Computed values

InGaAs2 (P3m1, no. 156) by PW91 => unit cell volume 213.1 Å³, number of atoms in the cell 8